Simulation summary

ordered InTe0.5Se0.5 in #8 was studied in vdW-DF-C09, where its volume of the conventional unit cell equals 781.2 Å³ and its number of atoms in the cell equals 24. fcc Ti was studied in PET-OMAD-S (machine-learned potential), where its cell volume (4 atoms) equals 66.66 Å³. Within r2SCAN+rVV10, K4Te3 in P4/mmm is found to have a conventional cell volume of 287.1 Å³ and a number of atoms in the cell of 7. Within DFT (PBEsol), HfZr3Zn2N2 in Cm is found to have a conventional cell volume of 248.6 Å³ and a number of formula units Z of 2.